crystal  space group  system  functional  result
rhombohedral SrTi4(PO4)6  R-3  -  r²SCAN  vib. entropy (50 K) 42 J/(mol K); vib. entropy (100 K) 136 J/(mol K); vib. entropy (200 K) 357 J/(mol K); vib. entropy (298 K) 556 J/(mol K); vib. entropy (600 K) 1022 J/(mol K); vib. entropy (1000 K) 1424 J/(mol K)
orthorhombic La2Mg4PtAg  Amm2  -  r²SCAN  distance to the convex hull 5 meV/atom; atomisation energy per atom 3.40 eV/atom; density of states at the Fermi level 0.50 per eV per atom; unenhanced Sommerfeld coefficient γ 9.52 mJ/(mol K²); ρ_calc 5.77 g/cc; DFT+SOC formation energy -0.483 eV/atom
tetragonal Sr2PdPt4Si3  P-4m2  -  r²SCAN  distance to the convex hull 109 meV/atom; atomisation energy per atom 5.31 eV/atom; density of states at the Fermi level 0.50 per eV per atom; unenhanced Sommerfeld coefficient γ 11.7 mJ/(mol K²); ρ_calc 10.14 g/cc; DFT+SOC formation energy -0.849 eV/atom
cubic Ba3BiO  Pm-3m  -  a learned potential, harmonic, on a structure that the potential relaxed and DFT didn't  ω_upper/ω_lower of the lowest phonon gap (MLIP, 1 if none) 1.34; zero-point energy from a machine-learned potential 19.9 meV/atom; S_vib (298 K, MLIP) 236.0 J/(mol K)
tetragonal Rh2NbGa  I4/mmm  -  r2SCAN+rVV10, quasi-harmonic to first order, at constant pressure, with the electrons' part, if any  constant-pressure heat capacity C_p at room temperature computed with the r2SCAN functional 96.8 J/(mol K)
orthorhombic La2NiIrGe4  Amm2  -  r²SCAN  distance to the convex hull 7 meV/atom; atomisation energy per atom 5.24 eV/atom; density of states at the Fermi level 0.47 per eV per atom; unenhanced Sommerfeld coefficient γ 8.80 mJ/(mol K²); ρ_calc 8.45 g/cc; DFT+SOC formation energy -0.842 eV/atom
trigonal Sr2CuZnO2Se2  P3m1  -  r²SCAN  vib. entropy (50 K) 32.0 J/(mol K); vib. entropy (100 K) 94.4 J/(mol K); vib. entropy (200 K) 193.6 J/(mol K); vib. entropy (298 K) 263.2 J/(mol K); vib. entropy (600 K) 395.2 J/(mol K); vib. entropy (1000 K) 496.0 J/(mol K)
hexagonal La3RuAl3Ge2  P-62m  -  r²SCAN  distance to the convex hull 72 meV/atom; atomisation energy per atom 4.83 eV/atom; density of states at the Fermi level 0.45 per eV per atom; unenhanced Sommerfeld coefficient γ 9.63 mJ/(mol K²); ρ_calc 6.08 g/cc
hexagonal Y2Ni3Ge  P63/mmc  -  r²SCAN  distance to the convex hull 61 meV/atom; atomisation energy per atom 4.89 eV/atom; density of states at the Fermi level 0.53 per eV per atom; unenhanced Sommerfeld coefficient γ 7.44 mJ/(mol K²); ρ_calc 7.44 g/cc
tetragonal CaIr4Si2  P42/mnm  -  r²SCAN  distance to the convex hull 91 meV/atom; atomisation energy per atom 6.41 eV/atom; density of states at the Fermi level 0.53 per eV per atom; unenhanced Sommerfeld coefficient γ 8.68 mJ/(mol K²); ρ_calc 13.07 g/cc; DFT+SOC formation energy -0.699 eV/atom
tetragonal FeSnSi  I4/mmm  -  PBEsol+DMFT  Sommerfeld coefficient 3.699 mJ/(mol K²)
tetragonal YFe2SiB  I4mm  -  r²SCAN  distance to the convex hull 98 meV/atom; atomisation energy per atom 5.27 eV/atom; density of states at the Fermi level 0.19 per eV per atom; unenhanced Sommerfeld coefficient γ 2.25 mJ/(mol K²); ρ_calc 5.98 g/cc
monoclinic NbTeSe2  P2/m  -  r2SCAN+rVV10  distance to the convex hull 106 meV/atom; atomisation energy per atom 4.32 eV/atom; density of states at the Fermi level 0.52 per eV per atom; unenhanced Sommerfeld coefficient γ 4.92 mJ/(mol K²); ρ_calc 6.11 g/cc; DFT+SOC formation energy -0.653 eV/atom
tetragonal MgInCrO4  P4122  -  r2SCAN+U  C_V,m at 50 K 11.9 J/(mol K); C_V,m at 100 K 40.6 J/(mol K); C_V,m at 200 K 98.7 J/(mol K); C_V,m at 298 K 130.2 J/(mol K); C_V,m at 600 K 161.7 J/(mol K); C_V,m at 1000 K 169.4 J/(mol K)
cubic Hf2C  Fd-3m  -  PET-OMAD-S (machine-learned potential)  lowest ω_opt(Γ) (< 0 if imaginary) 111.4 cm⁻¹; α_V/3 (300 K) 6.075 ppm/°C; overall Grueneisen parameter (T = 300 K) 1.153; constant-pressure heat capacity (Cp) at room temperature 62.55 J/(mol K); third-law entropy at 298.15 K 84.03 J/(mol K)
monoclinic CsAg3Hg2SnAs4Te2Se10  C2  element: Cs  r2SCAN+rVV10, harmonic, at constant volume  harmonic heat capacity at 298 K by r2SCAN 552 J/(mol K)
monoclinic FePd2Pt  P21/m  -  r²SCAN  distance to the convex hull 6 meV/atom; atomisation energy per atom 4.84 eV/atom; density of states at the Fermi level 0.56 per eV per atom; unenhanced Sommerfeld coefficient γ 5.28 mJ/(mol K²); ρ_calc 13.27 g/cc; DFT+SOC formation energy -0.198 eV/atom
tetragonal Mg3Pd4Si  I4/mmm  -  r²SCAN  distance to the convex hull 22 meV/atom; atomisation energy per atom 3.95 eV/atom; density of states at the Fermi level 0.39 per eV per atom; unenhanced Sommerfeld coefficient γ 7.36 mJ/(mol K²); ρ_calc 7.26 g/cc
BiMnO4  I41md  -  r2SCAN+U  distance to the convex hull 135 meV/atom; density of states at the Fermi level 0.11 per eV per atom; unenhanced Sommerfeld coefficient γ 1.62 mJ/(mol K²); ρ_calc 7.42 g/cc; DFT+SOC formation energy -1.332 eV/atom
tetragonal LuCrO4  I41/amd  -  PBEsol+DMFT  Sommerfeld coefficient 40.188 mJ/(mol K²)
rhombohedral Fe3In2  R-3m  -  PBEsol+DMFT  Sommerfeld coefficient 118.70 mJ/(mol K²)
CrCo5  Amm2  -  PBEsol+DMFT  Sommerfeld coefficient 40.692 mJ/(mol K²)
RuAlO3  R-3  -  PBEsol+DMFT  Sommerfeld coefficient 19.405 mJ/(mol K²)
orthorhombic NbMoWReSe8  Pmm2  under biaxial strain of +1.5% in the (010) plane  PBEsol+DMFT  Sommerfeld coefficient 14.24 mJ/(mol K²)